Within r2SCAN, MgPtO₃ (magnesium platinum oxide) in Cmcm, no. 63 is found to have a theoretical lowest direct energy gap with spin–orbit effects of 2.30 eV.